First-principles data

formula & space group & method & cell volume (Z = 4) [Å³] \\
\hline
RuSbS & P2$_{1}$/c & r2SCAN & 222.0 \\